Simulation summary

a learned potential, quasi-harmonic to first order, on a structure that the potential relaxed and DFT didn't gives NaPdIn$_{4}$ (Pmma) a mean linear thermal expansion at 300 K by a learned potential of 24.0 10⁻⁶/K, a mean Grüneisen parameter at 300 K by a learned potential of 2.08, a thermal pressure coefficient at 300 K by a learned potential of 3.68 MPa/K, a thermal expansion along a at 300 K by a learned potential of 22.0 10⁻⁶/K, a thermal expansion along b at 300 K by a learned potential of 26.3 10⁻⁶/K and a thermal expansion along c at 300 K by a learned potential of 23.6 10⁻⁶/K. a learned potential, quasi-harmonic to first order, on a structure that the potential relaxed and DFT didn't gives NiZnGe (F-43m) a mean linear thermal expansion at 300 K by a learned potential of 13.3 10⁻⁶/K, a mean linear thermal expansion from 300 to 1000 K by a learned potential of 13.9 10⁻⁶/K, a mean Grüneisen parameter at 300 K by a learned potential of 1.75, a thermal pressure coefficient at 300 K by a learned potential of 4.64 MPa/K, a thermal expansion along a at 300 K by a learned potential of 13.3 10⁻⁶/K and a thermal expansion along b at 300 K by a learned potential of 13.3 10⁻⁶/K. PET-OMat, quasi-harmonic to first order (on a structure that the potential relaxed and DFT didn't) gives PrBr$_{3}$ (P6$_{3}$/m) a mean linear thermal expansion at 300 K by a learned potential of 27.2 10⁻⁶/K, a thermal expansion along a at 300 K by a learned potential of 43.1 10⁻⁶/K, a thermal expansion along b at 300 K by a learned potential of 43.1 10⁻⁶/K and a thermal expansion along c at 300 K by a learned potential of -4.6 10⁻⁶/K. a learned potential, quasi-harmonic to first order, on a structure that the potential relaxed and DFT didn't gives AlB2-type ZrB2 (P6/mmm) a mean linear thermal expansion at 300 K by a learned potential of 4.8 10⁻⁶/K, a mean linear thermal expansion from 300 to 1000 K by a learned potential of 6.5 10⁻⁶/K, a mean Grüneisen parameter at 300 K by a learned potential of 1.36, a thermal pressure coefficient at 300 K by a learned potential of 3.54 MPa/K, a thermal expansion along a at 300 K by a learned potential of 4.4 10⁻⁶/K and a thermal expansion along b at 300 K by a learned potential of 4.4 10⁻⁶/K. In the lab, it shows a linear thermal expansion coefficient of 5.9 10⁻⁶/K (300 to 1300 K) and a linear thermal expansion coefficient of 6.8 10⁻⁶/K (hexagonal, in the basal plane, 298 to 1273 K). a learned potential, quasi-harmonic to first order, on a structure that the potential relaxed and DFT didn't gives MgPd$_{6}$HgB (F$\bar{4}$3m) a mean linear thermal expansion at 300 K by a learned potential of 11.0 10⁻⁶/K, a mean linear thermal expansion from 300 to 1000 K by a learned potential of 11.6 10⁻⁶/K, a mean Grüneisen parameter at 300 K by a learned potential of 2.06, a thermal pressure coefficient at 300 K by a learned potential of 5.38 MPa/K, a thermal expansion along a at 300 K by a learned potential of 11.0 10⁻⁶/K and a thermal expansion along b at 300 K by a learned potential of 11.0 10⁻⁶/K. a learned potential, quasi-harmonic to first order, on a structure that the potential relaxed and DFT didn't gives Rh$_{4}$IrGe$_{3}$ (Pbam) a mean linear thermal expansion at 300 K by a learned potential of 8.5 10⁻⁶/K, a mean linear thermal expansion from 300 to 1000 K by a learned potential of 8.8 10⁻⁶/K, a mean Grüneisen parameter at 300 K by a learned potential of 1.86, a thermal pressure coefficient at 300 K by a learned potential of 5.20 MPa/K, a thermal expansion along a at 300 K by a learned potential of 12.2 10⁻⁶/K and a thermal expansion along b at 300 K by a learned potential of -3.7 10⁻⁶/K. a learned potential, quasi-harmonic to first order, on a structure that the potential relaxed and DFT didn't gives Tl$_{2}$Sr$_{2}$O$_{3}$ (I2$_{1}$3) a mean linear thermal expansion at 300 K by a learned potential of 19.8 10⁻⁶/K, a mean Grüneisen parameter at 300 K by a learned potential of 1.78, a thermal pressure coefficient at 300 K by a learned potential of 3.74 MPa/K, a thermal expansion along a at 300 K by a learned potential of 19.8 10⁻⁶/K, a thermal expansion along b at 300 K by a learned potential of 19.8 10⁻⁶/K and a thermal expansion along c at 300 K by a learned potential of 19.8 10⁻⁶/K. a learned potential, quasi-harmonic to first order, on a structure that the potential relaxed and DFT didn't predicts that LiAu2Ga4 (R-3m) has a mean linear thermal expansion at 300 K by a learned potential of 19.0 10⁻⁶/K, a mean Grüneisen parameter at 300 K by a learned potential of 2.05, a thermal pressure coefficient at 300 K by a learned potential of 4.81 MPa/K, a thermal expansion along a at 300 K by a learned potential of 18.6 10⁻⁶/K, a thermal expansion along b at 300 K by a learned potential of 18.6 10⁻⁶/K and a thermal expansion along c at 300 K by a learned potential of 19.8 10⁻⁶/K.